Simulation summary

Stillinger-Weber (force field) gives ordered Zn₀.₂Hg₀.₈Te (R3m, no. 160) a unit cell volume (hexagonal axes, 30 atoms) of 975.2 Å³.

r2SCAN predicts that BaSrPtZn (Amm2) has a unit cell volume of 245.0 Å³ and a number of atoms in the cell of 8.

r2SCAN+rVV10 gives MoTi₂As₅ (Cm, no. 8) a unit cell volume of 560.3 Å³ and a number of atoms in the cell of 32.

PET-OMat-S (machine-learned potential) predicts that SnCsS₃ (P-1, no. 2) has a unit cell volume (10 atoms) of 341.2 Å³.